First-principles data

## Rb2Cu(O2)Cl4 in I4/mmm
r2SCAN+rVV10 results
electron mass (in the ab plane): 1.9 m_e

## Ag2HgF6 in P-1
r2SCAN+rVV10 results
electron mass (at 13° from the normal to the bc plane): 1.5 m_e
electron mass (along c): 5.1 m_e

## SrHfV2O8 in C2/m
DFT (r2SCAN) results
electron mass (along b): 0.81 m_e
electron mass (along a): 1.2 m_e
electron mass (along c): 4.5 m_e

## CsMoO2(NO3)3 in C2
DFT (r2SCAN) results
electron mass (along b): 14 m_e
electron mass (at 11° from c): 19 m_e